Simulation summary

At the HSEsol level, AuAgRb₂Br₆ (C2/m, no. 12) shows an atomic volume of 33 Å3/atom.